HLE17 gives CuPt2Co in No. 123 (remark: other calculations of this phase find no net moment) a total spin moment per formula unit of 2.51 μB.